Simulation summary

[PET-OMat-S (machine-learned potential)] Cu2Ga2S3Se (space group C2): unit-cell volume = 318.7 Å³, number of atoms in the cell = 16
[r²SCAN] BiCuS2 (space group Pm): unit cell volume (Z = 1) = 89.44 Å³
[GGA-PBE] orthorhombic PdLi2O2 (space group Immm, orthorhombic): unit-cell volume = 106.3 Å³, number of atoms in the cell = 10, volume per atom = 10.63 Å³
[mBEEF] SrSnF6 (space group R-3m): unit cell volume (hexagonal axes) = 341.1 Å³, number of atoms in the cell = 24
[r²SCAN+rVV10] tetragonal UFr2S4 (space group I4/mmm, tetragonal): volume of the unit cell (14 atoms) = 474.7 Å³
[r²SCAN] monoclinic Co2LiO4 (space group P2/m, monoclinic): cell volume (7 atoms) = 64.05 Å³
[BEEF-vdW] Mg2Zn4S5Se (space group Pmm2): cell volume = 214.5 Å³, number of atoms in the cell = 12, volume per atom = 17.88 Å³
[rev-vdW-DF2] SnHgSe2 (space group P3m1): cell volume V = 250.3 Å³, number of atoms in the cell = 8
[r²SCAN+rVV10] orthorhombic LuSi3 (space group Cmcm, orthorhombic): volume of the conventional unit cell = 282.6 Å³, number of atoms in the cell = 16
[r²SCAN+U+rVV10] triclinic CoCuBi2O6 (space group P-1, triclinic): unit cell volume = 512.8 Å³, number of formula units Z = 4
[r²SCAN] trigonal Ta24BeBa5O66 (space group P3, trigonal): unit cell volume = 1278 Å³, number of atoms in the cell = 96, volume per atom = 13.31 Å³
[PET-MAD-S 1.6 (machine-learned potential)] trigonal WTiCN (space group P3m1, trigonal): cell volume (4 atoms) = 40.79 Å³, volume per atom = 10.20 Å³